Calculated properties

r²SCAN+rVV10 gives a (100) slab of Al2 Mg1 Te4 (No. 82) (atoms: as cut, against: water) a surface semilocal ionisation energy of 6.46 eV and a surface semilocal electron affinity of 3.87 eV.